## ZnW2O4 (Fd-3m, cubic)
HSE06 results
calculated VBM–CBM gap: 0.0 eV

## Zn5MgS6 (C222, orthorhombic), under uniaxial strain of -2% in the [001] direction
GW (G0W0@PBEsol) results
calculated VBM–CBM gap: 3.4 eV

## GdSc0.75Ga0.25O3 (Pnma, orthorhombic), randomly mixed alloy
HSE06 results
calculated VBM–CBM gap: 6.3 eV

## TiZrHfS3Se3 (Cm, monoclinic)
TASK results
calculated VBM–CBM gap: 0.7 eV

## KCs2I3 (P-3m1, trigonal)
HSE06 results
calculated VBM–CBM gap: 4.9 eV

## VTaTe3 (C2/m, monoclinic)
HSE06 results
calculated VBM–CBM gap: 0.1 eV

## C4H9N7 (P21/m, monoclinic), P = 8 GPa
HSEsol results
calculated VBM–CBM gap: 5.6 eV

## In4SnTe7 (Pmn21)
HSE06 results
calculated VBM–CBM gap: 1.5 eV

## Mn5NiPd6 (Immm)
r²SCAN results
calculated VBM–CBM gap: 0.0 eV

## Ir3MnO8 (R-3m, rhombohedral), +2% [11-20] uniaxial strain, lateral dimensions fixed
MS-B86bl results
calculated VBM–CBM gap: 0.0 eV

## FeMn3B3C (Pm, monoclinic), biaxially strained by +0.8% in the (001) plane
PBEsol results
calculated VBM–CBM gap: 0.0 eV

## NpPa3Na4N8 (R-3m, rhombohedral)
r²SCAN results
calculated VBM–CBM gap: 0.9 eV

## MgCo2O4 (P4122)
HSE06 results
calculated VBM–CBM gap: 2.7 eV

## AgCuY2Se4 (Pm, monoclinic), biaxially strained by +2.4% in the (001) plane
PBE0-1/3 results
calculated VBM–CBM gap: 3.4 eV

## Cd5ZnSSe5 (P3m1), -3% biaxial strain in the (0001) plane, other dimensions held
r²SCAN results
calculated VBM–CBM gap: 1.1 eV

## ZnY2 (Pnma, orthorhombic)
r²SCAN results
calculated VBM–CBM gap: 0.0 eV

## Mg2In2O5 (P-3m1, trigonal)
HSE06 results
calculated VBM–CBM gap: 3.6 eV

## K4Au2IBr (P2/m)
HSE06 results
calculated VBM–CBM gap: 3.2 eV

## C17H20ClN (P21, monoclinic)
HSE06 results
calculated VBM–CBM gap: 4.8 eV

## CaTiWP3O12 (Cc, monoclinic)
HSE06 results
calculated VBM–CBM gap: 1.7 eV

## Ac3YCs4O8 (R-3m, rhombohedral)
HSE06 results
calculated VBM–CBM gap: 3.5 eV

## ordered Sn0.25Si0.75 (Cm, monoclinic)
r2SCANh results
calculated VBM–CBM gap: 1.0 eV

## Na5AmO6 (C2/m)
HSE06 results
calculated VBM–CBM gap: 3.7 eV

## Ga2InBP4 (Pm, monoclinic), in the unit cell of InGa2BAs4
WC results
calculated VBM–CBM gap: 0.3 eV

## Cs3SbF6 (R3, rhombohedral)
HSE06 results
calculated VBM–CBM gap: 5.8 eV

## ordered NbSe0.5S1.5 (P3m1, trigonal)
HSE06 results
calculated VBM–CBM gap: 0.0 eV

## Ca4Ta3NbN8 (P63/mmc)
r²SCAN results
calculated VBM–CBM gap: 0.0 eV

## Ta2W3C5 (P-6m2, hexagonal), in the unit cell of W3Mo2C5
LDA results
calculated VBM–CBM gap: 0.0 eV

## Yb2Si5N8 (Cc, monoclinic)
HSE06 results
calculated VBM–CBM gap: 2.2 eV

## Pr2Te4O11 (C2/c, monoclinic)
AM05 results
remark: 4f levels left out
calculated VBM–CBM gap: 3.3 eV

## Mo2NbO8 (P-3m1, trigonal), in the unit cell of CrMo2O8
HSE06 results
calculated VBM–CBM gap: 0.0 eV

## HgRaBr4 (I41/amd, tetragonal)
HSE06 results
calculated VBM–CBM gap: 3.5 eV